Calculated properties

Task: estimate the r2SCAN meta-GGA result for NaZnZr2F11 in C2/m.
Answer: calculated minimum direct band gap 6.45 eV

Q: What does HSE06 hybrid DFT give for a neutral vacant sulfur site (site 2 of 2) in Sc$_5$PS$_4$ in Immm, #71 (30-atom cell)?
A: The D(E) averaged from about 0.4 eV below to about 0.4 eV above E$_F$ is 0.396 states/eV per atom.

Experimentally, CuLaOSe (P4/nmm) has a band gap of 2.8 eV (ZrCuSiAs type).
Q: What does HSE06 hybrid DFT give for CuLaOSe in P4/nmm, #129?
A: The calculated energy band gap is 2.72 eV.

In the lab, Pb5Cu2(CO3)(SO4)3(OH)6 (Pmn21) shows a density of 5.76 g/cm³ (caledonite, measured specific gravity).
Q: What does r2SCAN+U+rVV10 give for caledonite (Pb$_5$Cu$_2$(CO$_3$)(SO$_4$)$_3$(OH)$_6$)?
A: The energy above hull (E$_{hull}$) is 0.0 meV/atom, the density ρ is 5.81 g cm⁻³ and the ΔH$_f$ (incl. SOC) is -1.376 eV/atom.

Task: estimate the r2SCAN+rVV10 result for Ce$_5$CmP$_6$ in C2/m, #12.
Answer: total magnetic moment 2.68 μB per formula unit, magnetization 0.10 T and spin polarization P at the Fermi energy -85 %

Task: estimate the r2SCAN+U, scaled to measurement result for Mg$_2$Cu$_2$Li$_2$PH$_4$Cl$_9$ in P1, #1.
Answer: Mn²⁺ emission energy (r2SCAN+U) 1.97 eV

Task: estimate the HSE06 + SOC result for electrons in Ba3Rh(CN)3 in P63/m.
Answer: (S²σ/τ)_max at T = 300 K 3.8 ×10¹⁰ W/(m K² s), (S²σ/τ)_max at T = 600 K 10 ×10¹⁰ W/(m K² s) and (S²σ/τ)_max at T = 900 K 17 ×10¹⁰ W/(m K² s)

Q: What does r2SCAN meta-GGA give for Ga$_3$Ag$_4$Mg in C2/m, #12?
A: The Drude plasma energy ħΩ_p is 7.03 eV, the RMS Fermi velocity is 10.5 ×10⁵ m/s, the ρ$_{0λ}$ product is 11.0 ×10⁻¹⁶ Ω m², the minimum unscreened plasma frequency is 6.39 eV, the largest principal plasma frequency is 7.50 eV and the ρλ product along the best axis is 9.44 ×10⁻¹⁶ Ω m².

Task: estimate the r2SCAN shifted to the HSE06 gap + SOC result for Bi$_3$CsSe$_5$ in Pnma, #62.
Answer: calculated absorption onset relative to the band gap 0.11 eV, direct absorption edge (α = 10 μm⁻¹) 1.62 eV, coefficient of direct absorption for 589 nm light 39 per μm and ideal solar cell efficiency for a 0.5 μm thick absorber with direct absorption only 26.9 %

Task: estimate the r2SCAN+rVV10 result for Sn$_5$SbTe$_4$ in R$\bar{3}$m, #166.
Answer: ΔH$_f$ -0.21 eV/atom

Task: estimate the r2SCAN with HSE06 band edges result for interstitial fluorine in CuSrTeF in P4/nmm, #129 (in the growth that favours it most).
Answer: formation energy in the 0 charge state with the Fermi level at the valence band maximum 2.81 eV and formation energy in the -1 charge state with the Fermi level at the valence band maximum 2.90 eV

Task: estimate the r2SCAN meta-GGA result for Na2Ni3Se4 in Fmmm.
Answer: Ni 3d orbital occupancy per atom 8.8, centroid of the occupied Ni 3d PDOS (E$_{VBM}$ = 0) -1.81 eV, Se 4p orbital occupancy per atom 4.7 and centroid of the occupied Se 4p PDOS (E$_{VBM}$ = 0) -3.77 eV

Q: What does r2SCAN meta-GGA give for IrRhBaO$_6$ in P312, #149 (remark: without LO-TO splitting)?
A: The highest-frequency Γ mode without LO–TO splitting is 694 cm⁻¹.

Q: What does r2SCAN meta-GGA give for Cu$_4$Y$_3$Ge$_2$Si$_2$ in Immm, #71?
A: The Drude plasma energy ħΩ_p is 3.13 eV, the RMS Fermi velocity is 5.86 ×10⁵ m/s, the ρ$_{0λ}$ product is 30.6 ×10⁻¹⁶ Ω m², the minimum unscreened plasma frequency is 2.51 eV, the largest principal plasma frequency is 3.89 eV and the ρλ product along the best axis is 21.3 ×10⁻¹⁶ Ω m².

Task: estimate the r2SCAN meta-GGA result for Ti4WCo5 in P4/mmm.
Answer: elastic shear modulus 93.2 GPa, E 238 GPa, Poisson's ratio 0.28, density ρ 8.32 g cm⁻³, bulk modulus of elasticity 178 GPa and Ranganathan–Ostoja-Starzewski anisotropy index 0.05

Q: What does r2SCAN+rVV10 shifted to the HSE06 gap give for EuRbBr$_3$ in I4/mcm, #140?
A: The long-wavelength refractive index is 1.69, the ion-clamped dielectric constant is 2.85, the real refractive index (589 nm) is 1.73, the double refraction at long wavelengths is 0.010, the birefringence at 589 nm is 0.013 and the Abbe number V$_d$ is 23.

Task: estimate the r2SCAN meta-GGA result for CoLa$_2$CaBa in P4/mmm, #123.
Answer: bulk modulus of elasticity 18.5 GPa

Q: What does r2SCAN meta-GGA give for normal spinel Al$_2$MgO$_4$?
A: The specific heat (300 K) is 0.818 J g⁻¹ K⁻¹.

Q: What does r2SCAN meta-GGA give for TmOs2Si2 in I4/mmm?
A: The stiffness matrix element C$_{11}$ is 302 GPa, the stiffness matrix element C$_{12}$ is 116 GPa, the stiffness matrix element C$_{13}$ is 141 GPa, the stiffness matrix element C$_{33}$ is 277 GPa, the stiffness matrix element C$_{44}$ is 85.3 GPa and the stiffness matrix element C$_{66}$ is 118 GPa.

Task: estimate the r2SCAN+U+rVV10 result for Co$_2$BaCl$_6$ in C2/c, #15.
Answer: ΔH$_f$ -1.60 eV/atom

Task: estimate the DFT (PBEsol) result for Bi2O2S in P-3m1 (-2% biaxial strain in the (0001) plane).
Answer: min. optical phonon freq. at Γ (imag. as negative) 72.93 cm⁻¹

Q: What does r2SCAN meta-GGA give for Y3RuO6 in R-3?
A: The mean Bader effective charge Q$_B$ of Y is 2.20 e, the mean Bader effective charge Q$_B$ of Ru is 1.42 e and the mean Bader effective charge Q$_B$ of O is -1.34 e.

Q: What does r2SCAN+rVV10 give for PdTe(0001) (P6$_3$/mmc)/TiSi(001) (Pnma)?
A: The interfacial work of separation is 2.20 J/m², the shortest interatomic distance across the interface is 2.32 Å and the contact potential difference (CPD) is 0.73 eV.

Q: What does r2SCAN+rVV10 give for the OsO$_2$(110)/RuAl(110) interface (remark: this method failed its lab check)?
A: The interfacial work of separation is 2.71 J/m², the work of adhesion W$_{ad}$ (at most 2γ_metal) is 2.71 J/m² and the Young's contact angle is 90 °.